We ran DFT (PBEsol) on GeHf2Pt (space group P21/m, #11) and found that its cell volume per atom is 18.5 Å³ per atom.